Calculated properties

formula  symmetry  functional  remark  result
Bi2VSbO8  I-4  DFT-r2SCAN  -  cell volume V (24 atoms) 317.2 Å³
IrRu$_3$  P-6m2  DFT-PBEsol  -  cell volume V (Z = 1) 53.99 Å³
AlReSi  P4/nmm  DFT-r2SCAN  -  cell volume V 81.00 Å³; number of formula units Z 2; volume per atom 13.50 Å³
Ti$_3$SnO$_8$  P-4  DFT-PBEsol  -  cell volume V (12 atoms) 288.8 Å³
Pt$_5$ScSb  P4/mmm  DFT-r2SCAN  -  cell volume V (7 atoms) 121.1 Å³
Sn$_2$Ag  R-3m  DFT-r2SCAN  -  cell volume V (hexagonal axes, Z = 3) 230.2 Å³; volume per atom 25.58 Å³
La$_2$O$_3$  P6/mmm  DFT-PBEsol  -  cell volume V 112.1 Å³; number of atoms in the cell 5
ZrMoS4  P-6m2  vdW-DF  -  cell volume V 131.2 Å³; number of atoms in the cell 6; volume per atom 21.87 Å³
AuCoFe$_2$N  P4/mmm  DFT-r2SCAN  -  cell volume V 57.95 Å³; number of formula units Z 1; volume per atom 11.59 Å³
TaRu  P4/mmm  PW91  -  cell volume V (Z = 1) 32.12 Å³
Au$_4$Pd$_4$NiTa  Cmmm  DFT-r2SCAN  -  cell volume V (20 atoms) 314.0 Å³
Ba3MgTa2O9  P-3m1  DFT-r2SCAN  -  cell volume V (Z = 1) 205.5 Å³; volume per atom 13.70 Å³
Pb2ScNbO6  Amm2  DFT-PBEsol  -  cell volume V (Z = 2) 274.3 Å³
Ge  Ia-3  DFT-PBEsol  -  cell volume V 335.6 Å³; number of atoms in the cell 16
NaSbSe$_2$  R-3m  DFT-PBEsol  -  cell volume V (hexagonal axes, Z = 3) 304.4 Å³
BaEr2ZnO5  Pnma  DFT-r2SCAN  -  cell volume V (Z = 4) 484.2 Å³; volume per atom 13.45 Å³
rock salt GeSe  Fm-3m  DFT-PBEsol  -  cell volume V 171.4 Å³; number of formula units Z 4
Zn$_2$SrCs$_2$S$_4$  C2/m  DFT-HSE06  -  cell volume V 513.1 Å³; number of formula units Z 2
PdPtSi  P-62m  DFT (LDA)  -  cell volume V 125.1 Å³; number of atoms in the cell 9
SrFe12O19  P63/mmc  HSE06+D3  D3 may have made this false  cell volume V (64 atoms) 678.4 Å³; volume per atom 10.60 Å³
B2 TiNi  Pm-3m  PW91  -  cell volume V (Z = 1) 27.20 Å³
PtSr$_2$O$_4$  Cmmm  SG4  -  cell volume V (14 atoms) 233.2 Å³
AlCoB  C2/m  DFT-r2SCAN  -  cell volume V 235.0 Å³; number of formula units Z 8
Cu$_3$NiPd$_4$  P4/mmm  SevenNet-0 (machine-learned potential)  doubtful: it relaxed to a cell whose proportions differ from the given one's by over 8%  cell volume V (Z = 1) 109.0 Å³